First-principles data

Calculations on Y2Fe2C3 (C2/m) with r2SCAN yield a unit cell volume (14 atoms) of 184.4 Å³.
Calculations on CuAg<sub>2</sub>Mg (I4/mmm) with HSE06 yield a cell volume (Z = 2) of 131.6 Å³.
Calculations on CoCuP (F-43m) with SCAN+rVV10 yield a volume of the unit cell of 143.3 Å³, a number of atoms in the cell of 12 and a volume per atom of 11.94 Å³.
With MACE-MPA-0 (machine-learned potential), we obtain for CuRh<sub>2</sub>Ta (Pmmm) a unit cell volume of 58.50 Å³ and a number of atoms in the cell of 4.
With r2SCAN, we obtain for Hf<sub>2</sub>Au<sub>3</sub>NaO<sub>6</sub> (C2/m) a volume of the unit cell (24 atoms) of 351.1 Å³.
With PBEsol, we obtain for VPt8 (I4/mmm) a unit cell volume (18 atoms) of 265.0 Å³.
Calculations on Cu<sub>2</sub>AgNi (P-3m1) with EAM (force field) yield a conventional cell volume of 53.44 Å³ and a number of formula units Z of 1.
Calculations on CrMoW<sub>2</sub>N<sub>4</sub> (P-3m1) with PBEsol (remark: doubtful) yield a unit cell volume of 75.89 Å³, a number of formula units Z of 1 and a volume per atom of 9.487 Å³.